Computed values

According to r2SCAN, MoCuSi2 (Immm) has a formation energy of -0.02 eV/atom.

According to PBEsol, Sc3ZnN (Cmcm) has a density of states within about 0.2 eV of the Fermi level of 0.961 states/eV per atom, a shear modulus (Hill average) of 54.59 GPa, a Young's modulus (Hill average) of 137.9 GPa, a Poisson's ratio (Hill average) of 0.263, a longitudinal speed of sound in a polycrystal of 6.277 km/s and a transverse speed of sound in a polycrystal of 3.560 km/s.

According to r2SCAN+rVV10, BaYSe2F (P4/mmm) has a mean on site force constant (Ba) of 36 N/m, a mean on site force constant (Y) of 192 N/m, a mean on site force constant (Se) of 85 N/m and a mean on site force constant (F) of 94 N/m.

According to r2SCAN, Ag2Zn5Ga5 (C2/m) has a resistivity times mean free path along worst axis of 18.0 ×10⁻¹⁶ Ω m².